{"formula": "VIrGe", "sg": "F-43m, cubic", "case": "for T = 300 K", "xc": "DFT-r2SCAN", "lattice thermal conductivity κL [W/(m K)]": 33, "isotopically pure κph [W/(m K)]": 34, "κ_lat (grain size 100 nm) [W/(m K)]": 15, "thermal diffusivity of the lattice [mm²/s]": 14, "CV [MJ/(m³ K)]": 2.34, "specific-heat-weighted anharmonic phonon linewidth in percent of frequency": 0.33}
{"formula": "Nb5Te2", "sg": "I4/mmm", "case": "+2% biaxial strain in the (001) plane", "xc": "r²SCAN+D3(BJ)", "unit-cell edge length a [Å]": 3.509, "cell parameter along the c axis [Å]": 24.30, "density [g/cm^3]": 7.992, "mean distance to the closest neighbouring atom [Å]": 2.894, "shortest center-to-vertex distance in the Te coordination polyhedron [Å]": 2.874, "longest Te bond length in the first coordination shell [Å]": 3.509}
{"formula": "Mn₂HfTiO₆", "sg": "R3, rhombohedral", "xc": "r²SCAN+U", "magnetic moment at the Ti site [Bohr magnetons]": 0.03}
{"formula": "HfTiIr2Co2Ga2", "sg": "P-4m2", "case": "on the lattice of HfMnIr2Co2Ga2", "xc": "HISS", "calculated electronic band gap [eV]": 0.00}
{"formula": "AgUF₆", "sg": "P4₂/mcm, tetragonal", "xc": "r²SCAN+U shifted to the HSE06 gap", "E_onset (direct absorption, α = 1/μm) [eV]": 3.84, "calculated blueshift of the absorption onset from the bandgap [eV]": 0.09, "E_onset (direct absorption, α = 10/μm) [eV]": 3.91, "direct-transition absorption coefficient α(589 nm) [per μm]": 0.00, "limiting efficiency of a 0.5-micrometre-thick solar cell based on the direct absorption spectrum [%]": 0.2}
{"formula": "Be₂TeSe", "sg": "I-42d, tetragonal", "case": "missing Se atom, growth conditions most conducive to defect formation", "xc": "r²SCAN with HSE06 band edges", "ΔEf(q = +2) with the Fermi energy at the VBM [eV]": 0.54, "ΔEf(q = +1) with the Fermi energy at the VBM [eV]": 1.89, "ΔEf(q = 0) with the Fermi energy at the VBM [eV]": 3.33, "ΔEf(q = -1) with the Fermi energy at the VBM [eV]": 6.02, "ΔEf(q = -2) with the Fermi energy at the VBM [eV]": 8.42, "ΔEf(q = -3) with the Fermi energy at the VBM [eV]": 11.87}
{"formula": "zircon-type scandium(III) phosphate", "expt.": "a = 6.574, c = 5.791 Å (zircon)", "xc": "BEEF-vdW", "unit-cell edge length a [Å]": 6.680, "cell parameter along the c axis [Å]": 5.833}
{"formula": "Cs₂RbTlCl₄", "sg": "I4/mmm, tetragonal", "xc": "DFT (LDA)", "lowest Γ-point phonon frequency excluding acoustic modes (imaginary reported as negative) [cm^-1]": -49.36}